DFT results

Bi4Sb2Te9 (C2/m), sheet, 1 layer by PET-OMAD-S+D3(BJ) (machine-learned potential) -> cleavage energy 0.74 J/m²
Ba3Pd8 (P-4m2) by DFT-r2SCAN -> magnetic moment 0.00 μB per atom
Al2CuCo (Pmn21) by EAM (force field) (remark: doubtful: it relaxed to a cell whose proportions differ from the given one's by over 8%) -> bulk modulus 68 GPa
Pd2Ca7Sr (Fm-3m), compare: mixture by BEEF-vdW against the same mixture -> energy in BEEF-vdW above the mixture of its competing phases 44 meV per atom
Zn2SnO3 (I4/mmm) by SevenNet-l3i5 (machine-learned potential) -> formation energy -1.00 eV per atom
Zr3LiP4 (I4/mmm) by PBEsol with the coupling to phonons -> Sommerfeld coefficient γ 6.19 mJ/(mol K²)
Ti2FeN (P63/mmc) by DFT-r2SCAN -> density 5.71 g/cm³, energy above competing phases 206 meV/atom, cohesive energy 5.63 eV/atom, states at Fermi level 0.44 per eV per atom
Ag (Fm-3m), +1.5% biaxial strain in the (001) plane, other dimensions held by DFT (LDA) -> density of states within about 0.2 eV of the Fermi level 0.257 states/eV per atom, mean Fermi velocity 14.59 10⁵ m/s, Drude plasma energy (mean over directions) 9.326 eV, Drude plasma energy (in the basal plane) 9.328 eV, Drude plasma energy (along c) 9.323 eV, resistivity times mean free path, ρλ (mean over directions) 8.345 10⁻¹⁶ Ω m²; vs measured: unstrained Ag (Fm-3m): plasma energy 9.2 eV (optical constants), plasma energy 9 eV
Au2Ni3Hf (Cmc21) by DFT-r2SCAN -> density 14.57 g/cm³, energy above competing phases 53 meV/atom, cohesive energy 4.84 eV/atom, states at Fermi level 0.45 per eV per atom
AlCuAgZr (P4mm) by DFT-r2SCAN -> computed band gap 0.00 eV
Be3Pd2Ni (P4/mmm) by DFT-r2SCAN -> density 8.01 g/cm³, energy above competing phases 15 meV/atom, cohesive energy 4.56 eV/atom, states at Fermi level 0.28 per eV per atom
Nb2LiKO6 (P4mm) by r2SCAN+rVV10 -> volume 12.7 Å³ per atom
Bi2MnS4, sheet, +1% biaxial strain in its plane by WC -> largest spin moment on one atom 4.242 μB
AlB3N4 (P-43m) by DFT-PBEsol -> density 3.439 g/cm³, mean distance to the nearest neighbour 1.637 Å, lattice constant a 3.820 Å, mean distance from the Al site to its 4 nearest neighbours 1.779 Å
ZnSe2O4 (C2) by r2SCAN+rVV10 -> density 4.05 g/cm³, cohesive energy 3.54 eV/atom
As2P2S4 (C2/c) by DFT-r2SCAN -> volume 26.4 Å³ per atom